Crystal, Symmetry, Case, Method, Sommerfeld coefficient γ [mJ/(mol K²)], observed
TiMo2SnS8, "P2/m, no. 10", -, PBEsol+DMFT, 32.42, -
MgCaNi2P2, P-3m1, -, PBEsol+DMFT, 7.236, -
Ni4Zn (10-11), "R-3m, no. 166", 6.5-Å-thick slab, PBEsol+DMFT, 114.85, -
Rh3P2, "P-4m2, no. 115", -, PBEsol+DMFT, 5.685, -
Co2Si, "P6_3/mmc, no. 194", -, PBEsol+DMFT, 10.128, -
Pd4Cu, "I4/m, no. 87", -, PBEsol+DMFT, 25.040, -
ZrNb2MoC4, "R-3m, no. 166", -, PBEsol+DMFT, 6.584, -
La2PdAuO6, "R-3, no. 148", -, PBEsol+DMFT, 6.61, -
Ni5InP, "P4/mmm, no. 123", -, PBEsol+DMFT, 4.669, -
CoNi, "Pm-3m, no. 221", -, PBEsol+DMFT, 62.22, -
ScFeSi (1 0 0), "P4/nmm, no. 129", 7.8-Å-thick slab, PBEsol+DMFT, 11.634, -
ZrMnGaC, P-6m2, -, PBEsol+DMFT, 15.976, -
Rh3PtCu3, "R3m, no. 160", -, PBEsol+DMFT, 27.944, -
NbC, "F-43m, no. 216", -, PBEsol+DMFT, 2.304, NbC (Fm-3m): Sommerfeld coefficient = 2.84 mJ/(mol K²) (nearly stoichiometric composition)
LaTi2InC, P4/mmm, on the lattice of LaTi2AlC, PBEsol+DMFT, 21.145, -
MnFeW2P4, "P-3m1, no. 164", (1+1) SL, PBEsol+DMFT, 31.952, -